First-principles data

PBEsol, quasi-harmonic to first order, at constant pressure, with the electrons' part, if any gives LaTc2Si2B in P4/mmm an isobaric heat capacity C_p at 300 K (PBEsol) of 130.2 J/(mol K).
PBEsol, quasi-harmonic to first order, at constant pressure, with the electrons' part, if any predicts that Nb7B6C3 in Cmmm has an isobaric heat capacity C_p at 300 K (PBEsol) of 282 J/(mol K).
PBEsol, quasi-harmonic to first order, at constant pressure, with the electrons' part, if any gives Er3Sc in Pm-3m an isobaric heat capacity C_p at 300 K (PBEsol) of 102.8 J/(mol K).
PBEsol, quasi-harmonic to first order, at constant pressure predicts that CaPdH2 in P4/mmm, No. 123 has an isobaric heat capacity C_p at 300 K (PBEsol) of 66.0 J/(mol K).
PBEsol, quasi-harmonic to first order, at constant pressure, with the electrons' part, if any predicts that Yb2TlGe2 in P4/mbm, No. 127 has an isobaric heat capacity C_p at 300 K (PBEsol) of 129.5 J/(mol K).
PBEsol, quasi-harmonic to first order, at constant pressure, with the electrons' part, if any predicts that thallium tantalum selenide (Tl3TaSe4) in I-43m, No. 217 has an isobaric heat capacity C_p at 300 K (PBEsol) of 200.8 J/(mol K).
PBEsol, quasi-harmonic to first order, at constant pressure, with the electrons' part, if any predicts that Nb5Ga13 in Cmmm has an isobaric heat capacity C_p at 300 K (PBEsol) of 434 J/(mol K).
PBEsol, quasi-harmonic to first order, at constant pressure predicts that LuThPd2 in Amm2, No. 38 has an isobaric heat capacity C_p at 300 K (PBEsol) of 101.2 J/(mol K).
PBEsol, quasi-harmonic to first order, at constant pressure, with the electrons' part, if any predicts that DyMg5CuAg3 in P4mm, No. 99 has an isobaric heat capacity C_p at 300 K (PBEsol) of 248 J/(mol K).
PBEsol, quasi-harmonic to first order, at constant pressure, with the electrons' part, if any gives BaIrIn4 in Pmma an isobaric heat capacity C_p at 300 K (PBEsol) of 150.6 J/(mol K).
PBEsol, quasi-harmonic to first order, at constant pressure gives Y2PaC2H3 in R-3m an isobaric heat capacity C_p at 300 K (PBEsol) of 130.4 J/(mol K).
PBEsol, quasi-harmonic to first order, at constant pressure gives ThAl3 in P63/mmc an isobaric heat capacity C_p at 300 K (PBEsol) of 93.6 J/(mol K).
PBEsol, quasi-harmonic to first order, at constant pressure gives KBa2BiO in P4/mmm an isobaric heat capacity C_p at 300 K (PBEsol) of 126.5 J/(mol K).
PBEsol, quasi-harmonic to first order, at constant pressure predicts that Ho3In in Pm-3m, No. 221 has an isobaric heat capacity C_p at 300 K (PBEsol) of 103.2 J/(mol K).
PBEsol, quasi-harmonic to first order, at constant pressure, with the electrons' part, if any predicts that U2MoB6 in Pbam, No. 55 has an isobaric heat capacity C_p at 300 K (PBEsol) of 155.7 J/(mol K).